Calculations on orthorhombic TbVB4 (space group Pbam) with PBE yield a unit cell volume of 242.4 Å³, a number of atoms in the cell of 24 and a volume per atom of 10.10 Å³.
Calculations on monoclinic Ac4Rh3 (space group C2/m) with r2SCAN yield a unit cell volume of 440.9 Å³ and a number of formula units Z of 2.
With PBEsol, we obtain for Zn3WN4 (space group Pm) a unit cell volume of 99.25 Å³ and a number of atoms in the cell of 8.
With r2SCAN+U, we obtain for trigonal LiSrVF6 (space group P312) a unit cell volume of 122.4 Å³ and a number of formula units Z of 1.
Calculations on Cs2CuHg2O4 (space group C2/c) with r2SCAN+rVV10 yield a unit cell volume (Z = 4) of 744.5 Å³.
With PET-OMat-S (machine-learned potential), we obtain for HfTi2Au (space group P4/mmm) a unit cell volume (4 atoms) of 73.76 Å³.
With HSE06, we obtain for tetragonal BaSr3Cl4Br4 (space group I4mm) a unit cell volume of 777.6 Å³, a number of atoms in the cell of 24 and a volume per atom of 32.40 Å³.
Calculations on monoclinic CaGe3Te4 (space group Pm) with PBEsol yield a unit cell volume of 216.5 Å³, a number of formula units Z of 1 and a volume per atom of 27.07 Å³.
Calculations on hexagonal PaN (protactinium nitride) (space group P63/mmc) with r2SCAN yield a unit cell volume of 61.24 Å³ and a number of atoms in the cell of 4.
Calculations on MgCu2 Laves phase with PET-MAD-S 1.6 (machine-learned potential) yield a unit cell volume (Z = 8) of 336.7 Å³.
Calculations on rhombohedral Pr3BiTe3 (space group R3c) with PBE yield a unit cell volume (hexagonal axes, Z = 6) of 1349 Å³.
Calculations on monoclinic YInGa2Al2N6 (space group Cm) with PBEsol yield a unit cell volume of 305.2 Å³ and a number of atoms in the cell of 24.
With EAM (force field), we obtain for PtPdNi2 (space group Pmmm) a unit cell volume (Z = 1) of 51.09 Å³.
Calculations on MgZnHfSnO6 (space group R3) with SevenNet-0 (machine-learned potential) yield a unit cell volume (hexagonal axes, 30 atoms) of 352.1 Å³.
With MACE-MPA-0 (machine-learned potential), we obtain for Ti4SbN2S (space group P-6m2) a unit cell volume (Z = 1) of 106.0 Å³ and a volume per atom of 13.25 Å³.
With r2SCAN, we obtain for monoclinic LaAgC (space group C2/m) a unit cell volume (12 atoms) of 250.2 Å³ and a volume per atom of 20.85 Å³.
With r2SCAN, we obtain for rhombohedral Sc4MgAl8 (space group R3m) a unit cell volume (hexagonal axes, Z = 3) of 721.9 Å³.
With r2SCAN+rVV10, we obtain for hexagonal Ba3NiCu (space group P-6m2) a unit cell volume of 193.4 Å³ and a number of atoms in the cell of 5.
With r2SCAN, we obtain for monoclinic Ba3Pd3Zn3Ga2Si (space group Cm) a unit cell volume of 581.7 Å³ and a number of formula units Z of 2.
With PBEsol, we obtain for hexagonal Ag4CuAl5 (space group P-6m2) a unit cell volume of 156.9 Å³ and a number of atoms in the cell of 10.
With r2SCAN, we obtain for orthorhombic TaPtAl (space group Imma) a unit cell volume of 186.3 Å³ and a number of atoms in the cell of 12.
With MACE-MPA-0 (machine-learned potential), we obtain for monoclinic TaRuSe4 (space group P21/c) a unit cell volume (Z = 2) of 237.1 Å³ and a volume per atom of 19.76 Å³.
With r2SCAN, we obtain for Ta6Mo5Fe (space group Immm) a unit cell volume of 391.0 Å³ and a number of formula units Z of 2.
With EAM (force field), we obtain for orthorhombic Ta2CoAg (space group Pmm2) (remark: doubtful: it relaxed to a cell whose proportions differ from the given one's by over 8%) a unit cell volume (Z = 1) of 64.42 Å³ and a volume per atom of 16.10 Å³.